First-principles data

hybrid DFT (HSE06) gives O vacancy in Ca5Ga6O14 in Cmc21 (site 8b at 0.16 0.15 0.91) (remark: further charges may be stable) a (2+/0) charge transition level above the VBM of 2.83 eV and a (2+/0) charge transition level below the CBM of 2.07 eV.
r²SCAN + spin-orbit coupling predicts that CuBe2GaTe4 (copper beryllium gallium telluride) in I-42m, no. 121 (remark: The undoped crystal's own electrons and holes change the coefficient by 10 μV/K or more up to 10¹⁸ per cm³ at 900 K, and the second set's often at heavier doping and lower temperature too. Those values hang on the gap, and on giving electrons and holes the same relaxation time. r2SCAN usually makes a gap too narrow. HSE06 gives these bands a gap of 1.37 eV) has an undoped Seebeck coefficient α at 600 K (scattering rate ∝ DOS) of -188 μV/K and an undoped Seebeck coefficient α at 900 K (scattering rate ∝ DOS) of -202 μV/K.